- wolframite-type ReMnO4 in No. 13: r2SCAN+SOC manganese orbital moment m_orb for the [0.40 0.40 1] spin direction -0.005 μB, rhenium orbital moment m_orb for the [0.40 0.40 1] spin direction -0.118 μB, manganese orbital moment m_orb for the [−0.51 1 −0.33] spin direction 0.003 μB, rhenium orbital moment m_orb for the [−0.51 1 −0.33] spin direction -0.114 μB
- ZnAg2SiS4 in No. 82, -4.5% equibiaxial strain in (001): hybrid DFT (HSE06) mean atomic volume 20.4 Å³ per atom